DFT results

When Mn$_2$VS$_3$ (P6$_3$/mcm, hexagonal) is calculated with r²SCAN+rVV10, the unit cell volume is 197.5 Å³ and the number of formula units Z is 2.
When elemental iron (P4$_1$32, cubic) is calculated with SevenNet-l3i5 (machine-learned potential), the volume of the conventional unit cell is 212.4 Å³ and the number of atoms in the cell is 20.
We ran DFT (PBEsol) on LaBiFe$_2$O$_6$ (Pmn2$_1$, orthorhombic) (remark: doubtful) and found that its unit cell volume (Z = 2) is 224.8 Å³.
When CdI2-type hafnium(IV) selenide is calculated with MACE-MPA-0+D3(BJ) (machine-learned potential), the cell volume (Z = 1) is 71.74 Å³ and the volume per atom is 23.91 Å³.
When BeHg$_3$S$_4$ (P$\bar{4}$3m, cubic) is calculated with MACE-MPA-0 (machine-learned potential), the unit cell volume is 185.0 Å³, the number of formula units Z is 1 and the volume per atom is 23.12 Å³.
When RuGaAl (I4mm) is calculated with r2SCAN meta-GGA, the unit cell volume is 82.62 Å³ and the number of atoms in the cell is 6.
When Ir$_8$Ge (I4/mmm, tetragonal) is calculated with GFN1-xTB (tight binding), the cell volume V (18 atoms) is 247.4 Å³.
When In$_4$Al$_2$N$_4$AsP (Cm, monoclinic) is calculated with DFT-LDA, the volume of the unit cell is 401.9 Å³ and the number of atoms in the cell is 24.
We ran r2SCAN meta-GGA on LaGa2Al2 (I4/mmm) and found that its conventional cell volume is 202.7 Å³ and its number of atoms in the cell is 10.
We ran r2SCAN meta-GGA on LaRuSn2 (P21/m) and found that its unit cell volume (8 atoms) is 201.5 Å³.
We ran DFT (PBE) on HfTiSi2 (Pmmm) and found that its volume of the conventional unit cell (4 atoms) is 64.57 Å³.
When K2PtP2 (Cmcm) is calculated with DFT (PBE), the volume of the unit cell is 545.4 Å³ and the number of atoms in the cell is 20.
When Cs$_2$Hg$_3$Zr$_2$S$_8$ (P$\bar{1}$, triclinic) is calculated with DFT (PBEsol), the unit cell volume (Z = 1) is 427.2 Å³.
We ran DFT-LDA on TlSeS (P21/c) and found that its unit cell volume is 331.1 Å³, its number of formula units Z is 4 and its volume per atom is 27.59 Å³.
When Ti2NiPd (Cmmm) is calculated with EAM (force field) (remark: doubtful: it relaxed to a cell whose proportions differ from the given one's by over 8%), the volume of the unit cell is 123.5 Å³ and the number of formula units Z is 2.
We ran r2SCAN meta-GGA on In$_2$GaAlP$_3$Bi (Cm, monoclinic) and found that its volume of the unit cell (16 atoms) is 409.4 Å³ and its volume per atom is 25.59 Å³.
When Hf2Ti3ZrN6 (P-3m1) is calculated with BEEF-vdW, the unit cell volume (12 atoms) is 129.8 Å³.
We ran r2SCAN meta-GGA on Fe$_4$Ni$_2$Pt (Cmmm, orthorhombic) and found that its volume of the conventional unit cell is 339.9 Å³ and its number of atoms in the cell is 28.
When TaNb$_5$N$_6$ (P$\bar{6}$m2, hexagonal) is calculated with MACE-MPA-0 (machine-learned potential), the cell volume V is 130.3 Å³, the number of atoms in the cell is 12 and the volume per atom is 10.86 Å³.
When RbMgAs (P4/nmm, tetragonal) is calculated with HSE06+D3, the cell volume (6 atoms) is 159.3 Å³ and the volume per atom is 26.55 Å³.
We ran HSE06+D3(BJ) on germanium disulphide (P2$_1$/c, monoclinic) and found that its volume of the unit cell (12 atoms) is 278.1 Å³.
When Ta$_2$Nb$_4$C$_3$ (P3m1, trigonal) is calculated with DFT (PBEsol), the conventional cell volume is 123.8 Å³, the number of atoms in the cell is 9 and the volume per atom is 13.75 Å³.
When ZrMnGe (P$\bar{6}$2m, hexagonal) is calculated with DFT (PBE), the unit cell volume is 150.6 Å³ and the number of atoms in the cell is 9.
We ran GFN1-xTB (tight binding) on bcc titanium and found that its unit-cell volume is 35.53 Å³ and its number of atoms in the cell is 2.